Task: estimate the r2SCAN result for VTi₂C₃ (I4/mmm).
Answer: magnetic moment 0.00 μB per formula unit

Task: estimate the r2SCAN result for SrIr2B2 (Fddd).
Answer: magnetic moment 0.00 μB per formula unit

Q: What does r2SCAN give for Zr2CoCu (Fm-3m)?
A: The magnetic moment is 0.4 μB/formula unit.

Task: estimate the r2SCAN result for CaAg (Cmcm).
Answer: net moment per formula unit 0.00 μB

Q: What does r2SCAN give for ZnSiAs₂ (Pmc2₁)?
A: The net moment is 0.00 μB/formula unit.

Q: What does PBEsol give for ScHfCoZn (P4mm)?
A: The net magnetisation per formula unit is 0.30 μ_B.

Task: estimate the r2SCAN+U result for Mo₂O₅ (Cmm2).
Answer: net magnetic moment 0.00 μB/formula unit

Q: What does r2SCAN0 give for Ti₃GeC₂ (P6₃/mmc)?
A: The net magnetic moment is 0.50 μB per formula unit.

Q: What does PBE give for Hf₂Tl₅F₁₃ (P2/m)?
A: The total spin moment is 0.00 μB/formula unit.

Q: What does r2SCAN+rVV10 give for Ba2Nd7P6 (R-3m) (remark: 4f moments left out)?
A: The net magnetisation per formula unit is 0.00 μ_B.

Task: estimate the r2SCAN result for Mn₄Cr₄Mo₄Si₂₃ (C2).
Answer: net magnetic moment 0.00 μB per formula unit

Task: estimate the r2SCAN+U result for Ba2YCr3O7 (Pmmm).
Answer: magnetic moment 0.00 μB per formula unit

Task: estimate the rev-vdW-DF2 result for L12 Pt₃Sc.
Answer: net magnetisation 0.00 μB per formula unit

Task: estimate the r2SCAN result for V₁₂Li₅O₃₀ (Amm2) (remark: the magnetic order is undecided).
Answer: net moment 3.00 μB/formula unit

Q: What does r2SCAN give for AlTaC₂ (P6₃/mmc)?
A: The net magnetic moment is 0.00 μB per formula unit.

Q: What does r2SCAN+U give for Cs₃CoO₅ (Ima2)?
A: The magnetic moment is 0.00 μB/formula unit.

Task: estimate the r2SCAN result for Sr2Fe2Ti4O13 (C2/m).
Answer: total magnetic moment 0.00 μB per formula unit

Task: estimate the r2SCAN result for CaBe2Ge2-type Ir₂GdSi₂.
Answer: total spin moment per formula unit 0.00 μB

Task: estimate the r2SCAN result for CoScN (P4/nmm).
Answer: total spin moment 0.00 μB per formula unit

Task: estimate the r2SCAN result for Ba2Ni2O5 (C2).
Answer: net magnetisation 0.00 μB per formula unit

Task: estimate the BEEF-vdW result for chalcocyanite (CuSO₄) (remark: in its own antiferromagnetic order).
Answer: net moment per formula unit 0.00 μB

Q: What does r2SCAN give for AlAsO₃ (Pnma)?
A: The total magnetic moment per formula unit is 0.00 μB.

Q: What does r2SCAN+U give for FeTi2O6 (P-421m) (remark: the magnetic order is undecided)?
A: The magnetic moment is 4.00 μB/formula unit.

Task: estimate the r2SCAN+D4 result for CNSeCl (Pnma).
Answer: total magnetic moment per formula unit 0.00 μB